SrLi4Ge3 in P4/mmm / HSE12s+SOC / density of states within about 0.2 eV of the Fermi level: 0.393 states/eV per atom
TiMo5 in Cmmm / r2SCAN / lowest optical phonon at the zone centre (negative if imaginary): 190.6 cm⁻¹
Fe6ZnGe in P-6m2 / r2SCAN / states at the Fermi level: 0.53 per eV per atom
UMoO5 in Pcca / r²SCAN+U / shear modulus: 69.2 GPa / Young's modulus: 182 GPa / Poisson ratio: 0.32 / density: 7.02 g/cm³ / hydrostatic bulk modulus: 164 GPa / universal anisotropy index: 1.5
orthorhombic RbKTeO4 in Ama2, No. 40 / r²SCAN + SOC / valence spin splitting: 0.00 meV / conduction spin splitting: 0.00 meV
monoclinic ScAg3Au in Cm, No. 8 / r2SCAN / plasma frequency: 4.32 eV / rms Fermi velocity: 6.14 ×10⁵ m/s / resistivity times mean free path: 17.2 ×10⁻¹⁶ Ω m² / lowest plasma frequency: 4.29 eV / highest plasma frequency: 4.35 eV / resistivity times mean free path along best axis: 16.2 ×10⁻¹⁶ Ω m²
I4/mmm In(101) on Pnma LaRhO3(110) / r²SCAN+rVV10 (remark: this method failed a lab check: work of separation) / work of separation: 2.30 J/m²
tetragonal MgZn2WN4 in I-42m, No. 121 / r2SCAN / energy above hull: 10 meV/atom / cohesive energy: 4.60 eV/atom / density: 6.63 g/cm³ / formation energy with spin-orbit coupling: -0.622 eV/atom